* SiTeS (P21/c), Al on Si's site: r2SCAN+rVV10, against HSE06's band edges acceptor CTL w.r.t. VBM 0.84 eV, depth of the defect's deepest level from the nearer band edge 0.84 eV
* Na₃Tl₂US₆ (sodium thallium uranium sulfide) (C2/m, monoclinic): hybrid DFT (HSE06) calculated VBM–CBM gap 0.00 eV